Compound  Symmetry  Case  Functional  Result
rhombohedral UI₂F  R3m  -  hybrid DFT (HSE06)  theoretical Eg (monolayer) 1.93 eV
D03 LaMg₃ (100) covered by A15 W (100)  -  -  r²SCAN+rVV10  W_sep 3.40 J m⁻²; shortest distance across the interface 2.87 Å; ΔΦ (W relative to LaMg₃) 1.65 eV
Nd(SO4)(OH)  P21/c  O vacancy, site 4e at 0.3 0.67 0.44  r²SCAN with HSE06 band edges  zero-phonon transition energy for hole capture by the q = -1 defect 6.66 eV; Franck–Condon shift for hole capture at charge -1 1.15 eV; mean phonon energy Eph for capture of a hole by the -1 charge state 58 meV; S (Huang–Rhys, lower bound) for h⁺ capture at q = -1 19.8; classical barrier height Eb for nonradiative h⁺ capture at q = -1 6.62 eV; luminescence peak if a centre of charge -1 captures a hole radiatively 5.51 eV
monoclinic AlS  C2/m  -  r²SCAN+rVV10  theoretical minimum direct band gap 2.96 eV